Calculated properties

Within r²SCAN shifted to the HSE06 gap, monoclinic Ba2Ag2CuZnF14 (C2/c, No. 15) is found to have a calculated blueshift of the absorption onset from the bandgap of 0.00 eV, a direct-transition absorption onset at α = 10 × 10⁴ cm⁻¹ of 0.52 eV and a coefficient of direct absorption for 589 nm light of 3.5 per μm.